- Y3PdNiCuIn3 in P-6: SevenNet-0 (machine-learned potential) unit-cell volume 190.7 Å³, number of formula units Z 1
- CoPd2Ge5Sb3 in P1: PBEsol cell volume V (Z = 1) 214.5 Å³
- CeZnCuO4 in I4mm: r2SCAN conventional cell volume (14 atoms) 168.1 Å³
- hexagonal Cd₂Br₃I in P6̄m2: PET-MAD-S 1.6 (machine-learned potential) volume of the conventional unit cell 217.9 Å³, number of formula units Z 1, volume per atom 36.31 Å³
- Mg2CoPtCu4 in I4/mmm: SevenNet-l3i5 (machine-learned potential) (remark: not the ground state) volume of the unit cell (16 atoms) 216.7 Å³
- orthorhombic AlInGa₂As₃Sb in Amm2: LDA cell volume 400.1 Å³, number of formula units Z 2, volume per atom 25.01 Å³
- orthorhombic BaIn₂Sn₄ in Cmmm: r2SCAN volume of the conventional unit cell 431.5 Å³, number of atoms in the cell 14, volume per atom 30.82 Å³
- orthorhombic germanium phosphide in Cmmm: r2SCAN+D4 unit cell volume (8 atoms) 143.3 Å³
- MoPt2Co in P4/mmm: SevenNet-l3i5 (machine-learned potential) volume of the unit cell (Z = 1) 57.46 Å³, volume per atom 14.37 Å³
- trigonal InAl₅PSb₅ in P3m1: MACE-MPA-0 (machine-learned potential) unit cell volume (Z = 1) 349.0 Å³, volume per atom 29.08 Å³
- cubic Ta₂C₃ in I4̄3d: r2SCAN cell volume 405.2 Å³, number of atoms in the cell 40, volume per atom 10.13 Å³
- cubic RhCo in Fd3̄m: PBEsol cell volume V 392.4 Å³, number of formula units Z 16
- orthorhombic HfNb₂C₂ in Immm: r2SCAN unit-cell volume (10 atoms) 138.9 Å³
- Si2GeSn in P3m1: HSE06 volume of the unit cell 193.3 Å³, number of formula units Z 2
- Pd2Al3 in P63/mmc: PET-OMAD-S (machine-learned potential) unit cell volume (10 atoms) 167.9 Å³
- In2Ga2AlAs5 in Cm: PET-OMat-S (machine-learned potential) cell volume V (20 atoms) 518.9 Å³
- hexagonal CaAu₂ in P6/mmm: PBEsol unit-cell volume (3 atoms) 65.20 Å³
- tetragonal KSn₂Br₅ in I4/mcm: r2SCAN conventional cell volume (32 atoms) 1043 Å³
- B2 ScAu: PBE+D3 cell volume V (2 atoms) 37.88 Å³, volume per atom 18.94 Å³
- trigonal Sn₂S₃Se in P3m1: SevenNet-l3i5+D3(BJ) (machine-learned potential) cell volume 143.1 Å³, number of formula units Z 1, volume per atom 23.85 Å³
- dhcp cobalt in P6₃/mmc: MS0 unit cell volume 44.12 Å³, number of atoms in the cell 4
- tetragonal BaIn₆Pb₂ in P4/mmm: r2SCAN cell volume 273.9 Å³, number of atoms in the cell 9
- MoP in P-6m2: PBEsol cell volume V (2 atoms) 28.29 Å³
- trigonal Ta₂WS₄Te₂ in P3m1: r2SCAN+D3(BJ) conventional cell volume (Z = 1) 196.6 Å³